First-principles data

compound; space group; theory; result; experiment
PbFCl-type BaFI; -; DFT (LDA); theoretical band gap 4.0 eV; -
Cu3Au-type Pt₃Mn; -; hybrid DFT (HSE06); "density of states within about 0.2 eV of the Fermi level 0.455 states/eV per atom; spin polarisation near the Fermi level 17.17 %; largest spin moment on one atom 4.272 μB"; ordered moment = 3.64 μB (Cu3Au type, for Mn, ordered state)
Ce3Pb3Sn4; Cmmm; DFT (r2SCAN); energy of formation -0.6 eV per atom; -
In₄Mn₃Cl₁₀; I4/mmm; r²SCAN+U+rVV10; mean electron mass 0.61 electron masses; -